ZrPt7 [I4/mmm]
functional: r2SCAN
bulk modulus B: 248 GPa

cubic perovskite SrFeO3, under uniaxial strain of +3% in the [001] direction
functional: PBEsol
D(E) averaged from about 0.2 eV below to about 0.2 eV above EF: 0.224 states/eV per atom
spin polarization P close to the Fermi level: -29.41 %
largest single-site spin moment (m_max): 2.718 μB
strain energy: 6.849 meV/atom
stress along the uniaxial loading direction (positive for tension): 6.454 GPa
measured: unstrained SrFeO3 (perovskite, Pm-3m): ordered moment = 2.7 μB (for Fe, 77 K, helical spin structure)